Simulation summary

Ca2LaGa4 (space group Immm) by DFT-r2SCAN => unscreened intraband plasma energy 2.86 eV, minimum principal-axis bare plasma energy ħω_p,min 1.66 eV, lowest plasmon frequency 12.69 eV, solar absorptance α_s (opaque) 50 %, fraction of daylight transmitted by a 10-nm-thick film 28 %, hyperbolic window width 0.00 eV
Ni₇Y₃B₂ (space group P6₃/mmc) by DFT-r2SCAN => unscreened intraband plasma energy 2.68 eV, minimum principal-axis bare plasma energy ħω_p,min 2.54 eV, lowest plasmon frequency 10.44 eV, Q_LSP (−ε′/ε″) at 633 nm 0.21, solar absorptance α_s (opaque) 40 %, fraction of daylight transmitted by a 10-nm-thick film 24 %